NaCl-type GaAs / DFT (PBEsol) / unit-cell volume (8 atoms) 149.5 Å³
Cd5 O6 Zn1 (P31m, No. 157) / r2SCAN meta-GGA / unit-cell volume 185.1 Å³ / number of formula units Z 1
KNa2AlO3 (Pnma) / r2SCAN meta-GGA / unit-cell volume 387.0 Å³ / number of atoms in the cell 28 / volume per atom 13.82 Å³
Ca3 In2 La3 (R$\bar{3}$m, No. 166) / r2SCAN meta-GGA / unit-cell volume (hexagonal axes, 24 atoms) 793.9 Å³